With r2SCAN, we obtain for In2GaP2As (010) in Cm, No. 8 (8.2 Å film) a VBM depth below vacuum of 5.3 eV.